At the r2SCAN level, Ba₅Pd₂Sb [#140] shows an energy above hull (E_hull) of 37 meV per atom, a cohesive energy of the solid of 3.32 eV/atom, a density of states at the Fermi level of 0.80 per eV per atom, an unenhanced Sommerfeld coefficient γ of 15.04 mJ/(mol K²), a calculated density of 5.68 g/cm3 and a formation energy with SOC of -0.704 eV/atom.

At the r2SCAN level, Ni₂FeGe [#123] shows an energy above hull (E_hull) of 62 meV per atom, a cohesive energy of the solid of 4.60 eV/atom, a density of states at the Fermi level of 0.34 per eV per atom, an unenhanced Sommerfeld coefficient γ of 3.24 mJ/(mol K²) and a calculated density of 8.84 g/cm3.

At the r2SCAN level, Zr6P2O [C2/m] shows an energy above hull (E_hull) of 24 meV per atom, a cohesive energy of the solid of 6.30 eV/atom, a density of states at the Fermi level of 0.53 per eV per atom, an unenhanced Sommerfeld coefficient γ of 11.16 mJ/(mol K²) and a calculated density of 6.49 g/cm3.

At the r2SCAN level, MgNi3Si6 [R-3m] shows an energy above hull (E_hull) of 0.0 meV per atom, a cohesive energy of the solid of 4.72 eV/atom, a density of states at the Fermi level of 0.21 per eV per atom, an unenhanced Sommerfeld coefficient γ of 5.0 mJ/(mol K²) and a calculated density of 4.33 g/cm3.